Computed values

We ran RPBE on the (110) surface of Heusler ScPd2Sn in Fm-3m and found that its C adsorption energy (RPBE) is 2.561 eV, its E_ads of CH3 (RPBE) is 0.85 eV and its RPBE adsorption energy of C relative to that of CH3 is 1.71 eV.